Computed values

At the DFT-r2SCAN level, CsNdNb2O7 (Pmc21) shows a unit cell volume of 337.5 Å³ and a number of formula units Z of 2.